compound & space group & system & method & remark & result \\
\hline
Zr-Ru-Al compound Zr6Ru5Al7 & P63/mcm & 99Ru Mössbauer effect & r²SCAN & - & mean isomer shift against Ru metal -0.09 mm/s \\
K4OBr2 & I4/mmm & - & r2SCAN+rVV10 & - & energy above hull 2 meV/atom; cohesive energy 3.01 eV/atom; density 2.60 g/cm³ \\
CdAlBiTe (cadmium aluminum bismuth telluride) & R3m & - & HSE06+D3 & - & formation energy -0.2 eV/atom \\
VOBr & Pmmn & 600 K & r2SCAN+U+rVV10 & - & frequency below which heat is carried in 100 nm grains (50%) 117 cm-1; frequency below which heat is carried in 100 nm grains (90%) 458 cm-1 \\
W-Pt compound WPt8 & I4/mmm & - & BEEF-vdW & - & lowest optical phonon at the zone centre (negative if imaginary) 78.96 cm⁻¹ \\
ZrV2F8 (zirconium vanadium fluoride) & C2/m & - & r2SCAN+U & - & mean electron effective mass 4.70 m_e \\
V3Sn & P4/mmm & - & r²SCAN & - & density 7.446 g/cm³; mean distance to the nearest neighbour 2.596 Å; lattice constant a 3.231 Å; lattice constant c 5.801 Å; mean distance from the Sn site to its 14 nearest neighbours 2.951 Å \\
NbWSe2Te2 & Cm & bismuth dopant on a selenium site (site 1 of 4), dopant: Bi, 25% & r2SCAN+rVV10 & - & lattice constant a 28.74 Å; lattice constant b 3.449 Å; lattice constant c 6.038 Å; mean distance from the doped site to its 3 nearest neighbours 2.951 Å; change in volume per atom 1.662 % \\
Cu2HgGeSeS3 & Cm & La on Hg's site & r2SCAN with HSE06 band edges & - & transition level above valence band (+1/0) 0.94 eV; transition level below conduction band (+1/0) 0.01 eV \\
Ti-V-Ni compound TiV2Ni & P4mm & - & r²SCAN & - & mean Bader charge (Ti) 1.03 e; mean Bader charge (V) 0.10 e; mean Bader charge (Ni) -1.23 e \\
amorphous Al2O3–SiO2–Na2O–Y2O3 (38.4 mol% Al2O3, 40 mol% SiO2, 12 mol% Na2O, 9.6 mol% Y2O3) & - & - & r2SCAN+rVV10 & a learned potential made the glass & density 3.013 g/cm³; Young's modulus 88.574 GPa; mean coordination of the cations 4.625; mean bond length 1.947 Å; formation energy -3.141 eV/atom \\
Sr2ZnPN & P21/m & - & r²SCAN & - & electron density of states mass 2.3 m_e; effective density of conduction states at 300 K 8.7e+19 per cm³; distance to the next conduction band 0.00 eV; hole mass 0.37 m_e; hole density of states mass 0.80 m_e; effective density of valence states at 300 K 1.8e+19 per cm³ \\
Be (0001) [P63/mmc]/V2O5 (001) [P21/m] junction & - & - & r2SCAN+rVV10 & this method failed a lab check: work of separation & work of separation 2.49 J/m² \\
Ta-Mo-Fe compound Ta6MoFe & I4/mmm & - & r²SCAN & - & bulk modulus 207 GPa \\
KAg2AsSe3S & Cm & - & r2SCAN+rVV10 shifted to the HSE06 gap & - & refractive index at long wavelengths 2.64; electronic permittivity 6.98; refractive index at 589 nm 3.26; birefringence at long wavelengths 0.288; birefringence at 589 nm 0.636; onset of direct absorption at 1 per μm 2.04 eV \\
Ag12Zn3Ga & P4/mmm & - & r²SCAN & - & permittivity at 633 nm (ε1) -18; permittivity at 633 nm (ε2) 7.2 \\
Nb-Pd compound NbPd8 & I4/mmm & - & r²SCAN & - & reflectance (450 nm) 66 %; reflectance (550 nm) 64 %; reflectance (633 nm) 63 %; reflectance (650 nm) 64 % \\
In4SnBr6 & P4/mnc & - & r2SCAN+rVV10 & - & energy above hull 37 meV/atom; cohesive energy 2.82 eV/atom; density 5.07 g/cm³; formation energy with spin-orbit coupling -0.726 eV/atom \\
Cd3I5 (cadmium iodide) & C2/m & temperature: 300, carriers: holes, doping: 19 & phonons at Γ and the response to a field (r2SCAN+rVV10) & - & static permittivity, as AMSET was given it 9.4; polar phonon's effective energy 16 meV \\
Na2PtC2 & P-3m1 & - & r²SCAN & - & mean on site force constant (Na) 38 N/m; mean on site force constant (Pt) 238 N/m; mean on site force constant (C) 519 N/m \\
SnSb2Te4 & R-3m & Ag substituting for Sb, 1 in 8 & HSE06 & - & calculated widest gap near the Fermi level 0.565 eV; calculated gap between filled and empty levels 0.000 eV \\
U-Pd-Ga compound UPdGa5 & P4/mmm & - & r²SCAN & - & volume 18 Å³/atom \\
MnAs2O6 & P-31m & 300 K & r2SCAN+U & - & frequency below which heat is carried (50%) 105 cm-1; frequency below which heat is carried (90%) 364 cm-1 \\
ZrMnGe (zirconium manganese germanide) & P4/nmm & - & r²SCAN & - & interband ε2 (3 eV) 14; interband ε2 (5 eV) 8.3 \\
K2HfSe3 (potassium hafnium selenide) & Cmcm & - & r2SCAN + spin-orbit coupling & - & valence spin splitting 0.00 meV; valence spin splitting coefficient α 0.00 eV Å; conduction spin splitting 0.00 meV; conduction spin splitting coefficient α 0.00 eV Å \\
Na5PuS5 & C2/m & - & HSE06 & - & calculated band gap 1.3 eV \\
Sr-Ca-Sn compound SrCaSn & Pnma & - & r²SCAN & - & vibrational free energy (50 K) 20 meV/atom; vibrational free energy (100 K) 13 meV/atom; vibrational free energy (200 K) -14 meV/atom; vibrational free energy (298 K) -53 meV/atom; vibrational free energy (600 K) -217 meV/atom; vibrational free energy (1000 K) -494 meV/atom \\
Cs2NpTa3O12 (cesium neptunium tantalum oxide) & R-3m & - & r²SCAN & - & hole mass (in the ab plane) 2.1 m_e; hole mass (along c) 11 m_e \\
Sr2RhFeGe2 (strontium rhodium iron germanide) & P-4m2 & - & GAM & - & formation energy -0.1 eV/atom \\
CaN2Cl2 & C2/m & +1.6% biaxial strain in the (001) plane & r2SCAN+D3(BJ) & without LO-TO splitting & highest zone-center phonon frequency 2410 cm-1 \\
BaVO3Cl & Pnma & electrons & HSE06 + spin-orbit coupling & - & highest power factor over relaxation time (300 K) 6.5 ×10¹⁰ W/(m K² s); highest power factor over relaxation time (600 K) 9.2 ×10¹⁰ W/(m K² s); highest power factor over relaxation time (900 K) 8.8 ×10¹⁰ W/(m K² s) \\
Al2Ti5N3 (aluminum titanium nitride) & R-3m & (01-12) facet & r²SCAN & - & surface energy 1.8 J/m2 \\